Task: estimate the r2SCAN result for Zr9Cr4Fe in P63/mmc.
Answer: net magnetization 0.33 μ_B/atom

Task: estimate the optB86b-vdW result for pilsenite (Bi₄Te₃).
Answer: net magnetization 0.00 μ_B/atom